Compound & Symmetry & Functional & Mean distance from the Cu site to its 6 nearest neighbours [Å] \\
\hline
Co3CuSe4S4 & C2/m & r2SCAN+rVV10 & 2.388 \\